Calculated properties

SnTe (R3m) | r2SCAN+rVV10 | energy above hull (E_hull) 0.0 meV per atom | E_coh 3.27 eV per atom | theoretical density 6.40 g/cm³ | formation energy per atom including spin-orbit coupling -0.271 eV per atom; vs measured: SnTe (Fm-3m): cohesive energy = 568 kJ/mol (heats of formation), formation enthalpy = -60.7 kJ/mol (298 K); SnTe (cubic, Fm-3m): density = 6.472 g/cm³ (single crystal, 80 K)
Cs3Pb2I5Cl2 (#139) | r2SCAN+rVV10 | energy above hull (E_hull) 82 meV per atom | E_coh 2.93 eV per atom | theoretical density 4.34 g/cm³ | formation energy per atom including spin-orbit coupling -1.351 eV per atom
C16H14INS (#2) | r2SCAN+rVV10 | energy above hull (E_hull) 187 meV per atom | E_coh 5.01 eV per atom | theoretical density 1.76 g/cm³ | formation energy per atom including spin-orbit coupling 0.000 eV per atom
LaMgAg2 (P63/mmc) | r²SCAN | energy above hull (E_hull) 0.0 meV per atom | E_coh 3.12 eV per atom | theoretical density 6.53 g/cm³
Sr2AmO4 (#55) | r²SCAN | energy above hull (E_hull) 0.0 meV per atom | E_coh 5.55 eV per atom | theoretical density 7.12 g/cm³ | formation energy per atom including spin-orbit coupling -3.135 eV per atom
KBe2H5 (#5) | r²SCAN | energy above hull (E_hull) 0.0 meV per atom | E_coh 2.76 eV per atom | theoretical density 1.18 g/cm³
MnC6N2H4Br2 (#4) | r2SCAN+rVV10 | energy above hull (E_hull) 248 meV per atom | E_coh 4.95 eV per atom | theoretical density 2.42 g/cm³
K2NaPuF6 (#14) | r²SCAN | energy above hull (E_hull) 48 meV per atom | E_coh 4.54 eV per atom | theoretical density 4.42 g/cm³ | formation energy per atom including spin-orbit coupling -3.397 eV per atom
Cs2ZnSn (#63) | r²SCAN | energy above hull (E_hull) 0.0 meV per atom | E_coh 1.78 eV per atom | theoretical density 4.23 g/cm³ | formation energy per atom including spin-orbit coupling -0.259 eV per atom
Na2CuNiF7 (#74) | r2SCAN+U | energy above hull (E_hull) 0.0 meV per atom | theoretical density 3.78 g/cm³
ScInSe3 (Cmc21) | r2SCAN+rVV10 | energy above hull (E_hull) 62 meV per atom | E_coh 4.26 eV per atom | theoretical density 5.16 g/cm³
C7H8BrNO2 (#14) | r2SCAN+rVV10 | energy above hull (E_hull) 167 meV per atom | E_coh 4.81 eV per atom | theoretical density 1.87 g/cm³
NaPa(AsO4)2 (#119) | r²SCAN | energy above hull (E_hull) 0.0 meV per atom | E_coh 5.20 eV per atom | theoretical density 5.65 g/cm³ | formation energy per atom including spin-orbit coupling -2.211 eV per atom
Fr2Pb3O6 (#12) | r²SCAN | energy above hull (E_hull) 79 meV per atom | theoretical density 8.40 g/cm³ | formation energy per atom including spin-orbit coupling -1.066 eV per atom
TbWB4 (#55) | r²SCAN (remark: 4f levels left out) | energy above hull (E_hull) 0.0 meV per atom | theoretical density 10.04 g/cm³ | formation energy per atom including spin-orbit coupling -0.634 eV per atom
Ag2NiInF7 weberite | r2SCAN+U | energy above hull (E_hull) 12 meV per atom | theoretical density 5.59 g/cm³
C20H16N6O8S2 (#2) | r2SCAN+rVV10 | energy above hull (E_hull) 316 meV per atom | E_coh 5.01 eV per atom | theoretical density 1.74 g/cm³
Cs4SrCl6 (#167) | r2SCAN+rVV10 | energy above hull (E_hull) 15 meV per atom | E_coh 3.67 eV per atom | theoretical density 3.37 g/cm³
Sr12Zn2Co6O25 (#12) | r2SCAN+U | energy above hull (E_hull) 27 meV per atom | theoretical density 5.39 g/cm³
C18H18O2 (#2) | r2SCAN+rVV10 | energy above hull (E_hull) 154 meV per atom | E_coh 5.04 eV per atom | theoretical density 1.28 g/cm³
pyroxene CaNiGe2O6 | r2SCAN+U | energy above hull (E_hull) 6 meV per atom | theoretical density 4.79 g/cm³
BaIn2O4 (P21/c) | r²SCAN | energy above hull (E_hull) 20 meV per atom | E_coh 4.75 eV per atom | theoretical density 6.91 g/cm³
CsBiSnCl6 (#149) | r2SCAN+rVV10 | energy above hull (E_hull) 68 meV per atom | E_coh 3.09 eV per atom | theoretical density 3.36 g/cm³ | formation energy per atom including spin-orbit coupling -1.403 eV per atom
BaCu2Sb2Se6 (#2) | r2SCAN+rVV10 | energy above hull (E_hull) 150 meV per atom | E_coh 3.46 eV per atom | theoretical density 4.93 g/cm³ | formation energy per atom including spin-orbit coupling -0.515 eV per atom